With r2SCAN, we obtain for Cu<sub>3</sub>CoMg<sub>2</sub> [P-43m] (remark: the magnetic order is undecided) a net moment of 0.00 μB per atom.

Calculations on substitutional N on the O site (NO) in AlSr<sub>2</sub>BaO<sub>4</sub>F [I4/mcm] (at the chemical potential limit most favorable to the defect) with r2SCAN with HSE06 band edges yield a formation energy with Fermi level in mid gap of 1.15 eV.

Calculations on MnFrF<sub>3</sub> [Pm-3m] with r2SCAN+U yield an energy of formation of -2.95 eV per atom.

With r2SCAN, we obtain for MgHf2MnIr2Al2 [P-4m2] a states at the Fermi level per eV per atom of its element (Hf 5d) of 0.19, a states at the Fermi level per eV per atom of its element (Mn 3d) of 0.54, a states at the Fermi level per eV per atom of its element (Ir 5d) of 0.077 and a states at the Fermi level per eV per atom of its element (Al 3p) of 0.066.

Calculations on IrRhSr<sub>6</sub> [Amm2] with r2SCAN+rVV10 (remark: metallic, and in good metals electrons carry most of the heat) yield a bulk over shear modulus of 1.78, a longitudinal sound speed of 2.88 km/s, a transverse sound speed of 1.63 km/s, a mean sound speed of 1.82 km/s, a Debye temperature of 163 K and a minimum lattice thermal conductivity of 0.31 W/(m K).

With r2SCAN, we obtain for ZrHf<sub>3</sub>As<sub>4</sub> [P3m1] (remark: metallic, and in good metals electrons carry most of the heat) a bulk over shear modulus of 1.85, a longitudinal sound speed of 4.86 km/s, a transverse sound speed of 2.73 km/s, a mean sound speed of 3.03 km/s, a Debye temperature of 333 K and a minimum lattice thermal conductivity of 0.78 W/(m K).

Calculations on SnAlMn<sub>4</sub>Ge [C2/m] with r2SCAN yield a volume of 16.5 Å³ per atom.

With r2SCAN+rVV10, we obtain for rhombohedral RbSmS<sub>2</sub>(10-14)/trigonal Te(10-10) a work of separation of 0.36 J/m², a shortest distance across of 3.09 Å and an interface dipole of -0.65 eV.

With AM05, we obtain for GeSiO<sub>4</sub> [P-42<sub>1</sub>m] a hole mass (harmonic mean over directions) of 1.269 m_e.

Calculations on ZnPt<sub>2</sub>Fe [P4/mmm] (+1.2% (001) biaxial strain) with PBEsol yield a mean in-plane stress, positive in tension of 3.027 GPa.

Calculations on VCrMg<sub>6</sub>O<sub>8</sub> [P4/mmm] with r2SCAN+U yield a shear modulus of 113 GPa, a Young's modulus of 279 GPa, a Poisson ratio of 0.23, a density of 4.07 g/cm³ and a universal anisotropy index of 0.10.

With r2SCAN+U, we obtain for PuAg<sub>2</sub>Cl<sub>6</sub> [P4<sub>2</sub>/mnm] an other spins edge below the valence band top of 0.06 eV and an other spins edge above the conduction band bottom of 1.22 eV.

Calculations on V<sub>2</sub>MgB<sub>6</sub>(11-22) [P6<sub>3</sub>/mmc] with PBEsol yield a surface energy of 2.85 J/m².

With r2SCAN, we obtain for Ga<sub>2</sub>PtRu [P4/mmm] a colour CIELAB (L*) of 76, a colour CIELAB (a*) of -1, a colour CIELAB (b*) of 4 and a colour CIELAB (C*) of 4.

With r2SCAN+rVV10, we obtain for Bi<sub>3</sub>P [R3m] a plasma frequency of 1.83 eV, a rms Fermi velocity of 6.31 ×10⁵ m/s, a resistivity times mean free path of 100 ×10⁻¹⁶ Ω m², a lowest plasma frequency of 1.73 eV, a highest plasma frequency of 1.88 eV and a resistivity times mean free path along best axis of 90.9 ×10⁻¹⁶ Ω m².

Calculations on Fr2YbInI6 [Fm-3m] with r2SCAN+rVV10 yield a field gradient Vzz (Fr) of -0.06 ×10²¹ V/m², a field gradient's asymmetry (Fr) of 0.38, a field gradient Vzz (In) of -0.05 ×10²¹ V/m², a field gradient's asymmetry (In) of 0.72, a quadrupole coupling size (In) of 0.846 MHz and a highest NQR line (In) of 0.135 MHz.